Calculated properties

[r2SCAN+rVV10] Cs2La2HfS6 in C2/m: electrons per atom (filled shells, Cs 5p) = 6.0, band centre from the valence band top (filled shells, Cs 5p) = -7.63 eV, electrons per atom (filled shells, La 5d) = 1.7, electrons per atom (filled shells, La 4f) = 0.2, band centre from the valence band top (filled shells, La 4f) = -0.71 eV, electrons per atom (filled shells, Hf 5d) = 2.5